SevenNet-l3i5 (machine-learned potential) run on Cs2NaInBr4 (#10) finished: volume of the conventional unit cell = 331.8 Å³, number of formula units Z = 1, volume per atom = 41.47 Å³